Computed values

Calculations on RbSm3F10 [Fm-3m] with DFT-r2SCAN yield a vibrational entropy (50 K) of 36 J/(mol K), a vibrational entropy (100 K) of 116 J/(mol K), a vibrational entropy (200 K) of 270 J/(mol K), a vibrational entropy (298 K) of 386 J/(mol K), a vibrational entropy (600 K) of 615 J/(mol K) and a vibrational entropy (1000 K) of 790 J/(mol K).

Calculations on amorphous As19Ge21Sb22Se38 with r2SCAN+rVV10 (remark: a learned potential made the glass) yield a vibrational entropy at 300 K of 4.99 k_B per atom and a zero-point energy of 25.3 meV/atom.

With DFT-r2SCAN, we obtain for monoclinic Er2Si2O7 [No. 14] a vibrational entropy (50 K) of 14 J/(mol K), a vibrational entropy (100 K) of 51 J/(mol K), a vibrational entropy (200 K) of 126 J/(mol K), a vibrational entropy (298 K) of 194 J/(mol K), a vibrational entropy (600 K) of 345 J/(mol K) and a vibrational entropy (1000 K) of 475 J/(mol K).

With PBEsol+DMFT, we obtain for orthorhombic Ta5Ru3 [No. 65] an electronic heat capacity coefficient γ of 11.080 mJ/(mol K²).

With DFT-r2SCAN, we obtain for orthorhombic SrNi2P4 [No. 70] a vibrational entropy (50 K) of 13.3 J/(mol K), a vibrational entropy (100 K) of 49.7 J/(mol K), a vibrational entropy (200 K) of 123.9 J/(mol K), a vibrational entropy (298 K) of 181.3 J/(mol K), a vibrational entropy (600 K) of 295.4 J/(mol K) and a vibrational entropy (1000 K) of 382.2 J/(mol K).

Calculations on monoclinic Zn2(O2)F4 [No. 12] with r2SCAN+rVV10 yield a vibrational entropy (50 K) of 36.0 J/(mol K), a vibrational entropy (100 K) of 86.4 J/(mol K), a vibrational entropy (200 K) of 172.8 J/(mol K), a vibrational entropy (298 K) of 236.8 J/(mol K), a vibrational entropy (600 K) of 362.4 J/(mol K) and a vibrational entropy (1000 K) of 460.8 J/(mol K).

With DFT-r2SCAN, we obtain for ZrMn2 [P63/mmc] an isochoric heat capacity (50 K) of 15.0 J/(mol K), an isochoric heat capacity (100 K) of 44.4 J/(mol K), an isochoric heat capacity (200 K) of 64.8 J/(mol K), an isochoric heat capacity (298 K) of 69.9 J/(mol K), an isochoric heat capacity (600 K) of 73.5 J/(mol K) and an isochoric heat capacity (1000 K) of 74.4 J/(mol K).

Calculations on cubic Gd3Al5O12 [No. 230] with DFT-r2SCAN yield a vibrational entropy (50 K) of 14 J/(mol K), a vibrational entropy (100 K) of 60 J/(mol K), a vibrational entropy (200 K) of 186 J/(mol K), a vibrational entropy (298 K) of 308 J/(mol K), a vibrational entropy (600 K) of 594 J/(mol K) and a vibrational entropy (1000 K) of 834 J/(mol K).

With DFT-r2SCAN, we obtain for monoclinic Hf2PdAu6 [No. 12] an energy above hull of 87 meV/atom, a cohesive energy of 4.59 eV/atom, a states at Fermi level of 0.37 per eV per atom, an unenhanced Sommerfeld coefficient of 7.83 mJ/(mol K²), a density of 17.05 g/cm³ and a formation energy with spin-orbit coupling of -0.463 eV/atom.

Calculations on hexagonal CsV3F9 [No. 191] with r2SCAN+U yield an energy above hull of 0.0 meV/atom, a states at Fermi level of 0.28 per eV per atom, an unenhanced Sommerfeld coefficient of 8.6 mJ/(mol K²) and a density of 3.93 g/cm³.

With DFT-r2SCAN, we obtain for Y3HfRu4 [P4/mmm] an energy above hull of 29 meV/atom, a cohesive energy of 5.92 eV/atom, a states at Fermi level of 0.52 per eV per atom, an unenhanced Sommerfeld coefficient of 9.76 mJ/(mol K²), a density of 9.40 g/cm³ and a formation energy with spin-orbit coupling of -0.436 eV/atom.

Calculations on tetragonal W2Mn5AlB2 [No. 127] with DFT-r2SCAN yield an energy above hull of 133 meV/atom, a cohesive energy of 4.96 eV/atom, a states at Fermi level of 0.53 per eV per atom, an unenhanced Sommerfeld coefficient of 12.6 mJ/(mol K²), a density of 10.21 g/cm³ and a formation energy with spin-orbit coupling of -0.150 eV/atom.

With DFT-r2SCAN, we obtain for tetragonal CeAl4 [No. 139] an energy above hull of 29 meV/atom, a cohesive energy of 4.01 eV/atom, a states at Fermi level of 0.74 per eV per atom, an unenhanced Sommerfeld coefficient of 8.75 mJ/(mol K²) and a density of 4.00 g/cm³. In the lab, it shows a density of 4.253 g/cm³ (tetragonal, X-ray density).

Calculations on the (010) surface of Sc3NiZn2 [Cmmm] (6.9 Å film) with PBEsol+DMFT yield an electronic heat capacity coefficient γ of 20.904 mJ/(mol K²).

With DFT-r2SCAN, we obtain for trigonal HgAsO3 [No. 162] an isochoric heat capacity (50 K) of 24.0 J/(mol K), an isochoric heat capacity (100 K) of 41.0 J/(mol K), an isochoric heat capacity (200 K) of 71.5 J/(mol K), an isochoric heat capacity (298 K) of 91.5 J/(mol K), an isochoric heat capacity (600 K) of 114.0 J/(mol K) and an isochoric heat capacity (1000 K) of 120.5 J/(mol K).

With PBEsol+DMFT, we obtain for TiTaAl6 [P4/mmm] an electronic heat capacity coefficient γ of 5.240 mJ/(mol K²).